Simulation summary

According to DFT (r2SCAN), Ti$_{3}$ZnIn [C2/m, no. 12] has a ΔH$_{f}$ of -0.17 eV per atom.